Computed values

Compound & Symmetry & Functional & Result \\
\hline
Mo₂Tl₆O₉ & Fm-3m & r2SCAN & unit cell volume 1486 Å³; number of atoms in the cell 68 \\
Pt3Ag2Cu & P-3m1 & MACE-MPA-0 (machine-learned potential) & unit cell volume 93.49 Å³; number of formula units Z 1; volume per atom 15.58 Å³ \\
Mg₆GdSr₅O₁₂ & P2₁/m & r2SCAN & unit cell volume (Z = 2) 631.2 Å³ \\
SnO₂ & Pnma & PBEsol & unit cell volume 159.8 Å³; number of atoms in the cell 12 \\